Na2HfP2O8 in P-3 by r2SCAN → absolute value of the nuclear quadrupole coupling constant of hafnium 430 MHz, highest Hf NQR frequency 92.2 MHz, principal component of the electric field gradient at the phosphorus site -3.25 ×10²¹ V/m², EFG asymmetry parameter η at the P site 0.00
Al2TaC2 in P6_3/mmc by PET-OMat-S (machine-learned potential) → lowest ω_opt(Γ) (< 0 if imaginary) 31.71 cm⁻¹
Pa3IBr7 in P3m1 by r2SCAN+rVV10 → μ_0M 0.17 T
C12H12ClNO5 in P2_1 by r2SCAN + SOC → magnitude of the valence-band spin splitting 1 meV, spin-splitting energy ΔE (CB) 0.00 meV
Pm-3m ScPd3(100)/F-43m InP(110) interface by r2SCAN+rVV10 (remark: this method failed a lab check: work of separation) → interfacial work of separation 2.46 J/m2
SrB2S4 in R-3 by r2SCAN → mean net atomic charge of Sr from Bader analysis 1.62 e, mean net atomic charge of B from Bader analysis 1.79 e, mean net atomic charge of S from Bader analysis -1.30 e
Al5Ir2La in Immm by r2SCAN → resistivity–mean free path product along the worst axis 21.5 ×10⁻¹⁶ Ω m²
AlAu8 in I4/mmm by r2SCAN → bulk elastic modulus 153 GPa
Ca2ZnAs2 in Cmc21, (001) surface by r2SCAN (remark: may be polar) → surface energy γ 0.86 J/m2
AlAsO4 in P3121, -0.75% biaxial strain in the (0001) plane by HSE06 → calculated E_g 6.33 eV
LiYTe5 in Cmcm by r2SCAN → magnetic moment 0.00 μB per atom
B20 AlPt in P2_13, neutral Al vacancy defect, Al-rich chemical potentials by r2SCAN → formation energy E_f 3.25 eV
Sn2B2O5 in P1, p-type conduction by r2SCAN + SOC (remark: The holes are so heavy that they may hop rather than move in bands, which the calculation assumes) → Seebeck coefficient at 600 K and a carrier concentration of 1e+18 cm⁻³ 748 μV K⁻¹, Seebeck coefficient at 600 K and a carrier concentration of 1e+19 cm⁻³ 550 μV K⁻¹, Seebeck coefficient at 600 K and a carrier concentration of 1e+20 cm⁻³ 350 μV K⁻¹, Seebeck coefficient at 600 K and a carrier concentration of 1e+21 cm⁻³ 142 μV K⁻¹
MoIr3/Ge(110) by r2SCAN with HSE06 band edges (remark: this method failed its lab check) → Φ_Bn 0.28 eV, Φ_Bp 0.37 eV
vanadium aluminum carbide MAX phase, neutral Al vacancy defect, Al-rich chemical potentials by r2SCAN → formation energy E_f 2.99 eV
ZrAs2 in Pnma, electrons by HSE06 + SOC → Seebeck coefficient at 900 K and a carrier concentration of 1e+18 cm⁻³ -7 μV K⁻¹, Seebeck coefficient at 900 K and a carrier concentration of 1e+19 cm⁻³ -7 μV K⁻¹, Seebeck coefficient at 900 K and a carrier concentration of 1e+20 cm⁻³ -12 μV K⁻¹, Seebeck coefficient at 900 K and a carrier concentration of 1e+21 cm⁻³ -37 μV K⁻¹
SnHg2GeP4 in I-4 by r2SCAN → lowest ω_opt(Γ) (< 0 if imaginary) 37.76 cm⁻¹
RuSnMnO6 in P4_2nm by r2SCAN+U → elastic constant C11 262 GPa, elastic constant C12 180 GPa, elastic constant C13 151 GPa, elastic constant C33 473 GPa, elastic constant C44 113 GPa, elastic constant C66 209 GPa
Sc2GeSe4 in R3m, neutral Se vacancy defect (site 4 of 4), 28 atoms per supercell by HSE06+D3(BJ) → calculated maximum bandgap in the neighbourhood of the Fermi energy 0.493 eV, calculated E_gap (HOMO-LUMO) 0.493 eV
defect chalcopyrite cadmium indium selenide by HSE06+D3 → cell volume per atom 27.5 Å³/atom
MgCdTeSe in R3m, holes by HSE06 + SOC → Seebeck coefficient at 900 K and a carrier concentration of 1e+18 cm⁻³ 574 μV K⁻¹, Seebeck coefficient at 900 K and a carrier concentration of 1e+19 cm⁻³ 377 μV K⁻¹, Seebeck coefficient at 900 K and a carrier concentration of 1e+20 cm⁻³ 187 μV K⁻¹, Seebeck coefficient at 900 K and a carrier concentration of 1e+21 cm⁻³ 64 μV K⁻¹
P6_3/mmc Ti2AlN(0001)/P-4m2 InGaSb2(100) [zincblende (110)] interface by r2SCAN+rVV10 → shortest interatomic distance across the interface 2.52 Å, dipole-induced potential shift at the interface 0.61 eV
Sn2Ga3PdCa3 in P-62m by r2SCAN → reflectance at 450 nm 51 %, reflectance at 550 nm 62 %, reflectance at 633 nm 57 %, reflectance at 650 nm 57 %
CaRh2GaP in I4mm by r2SCAN → elastic constant C11 228 GPa, elastic constant C12 95.3 GPa, elastic constant C13 69.1 GPa, elastic constant C33 160 GPa, elastic constant C44 64.1 GPa, elastic constant C66 104 GPa